Calculated properties

Al3InZn4La2 in P-4m2
functional: r2SCAN
principal component of the electric field gradient at the lanthanum site: 5.59 ×10²¹ V/m²
quadrupole asymmetry parameter for lanthanum: 0.13
La NQCC (absolute value): 27.9 MHz
position of the highest-frequency peak in the lanthanum NQR spectrum: 5.96 MHz
principal component of the electric field gradient at the indium site: -9.14 ×10²¹ V/m²
quadrupole asymmetry parameter for indium: 0.00